DFT results

Within r2SCAN, from the optical spectrum, PtAu2Al6 (Immm) is found to have a Drude plasma frequency of 7.61 eV.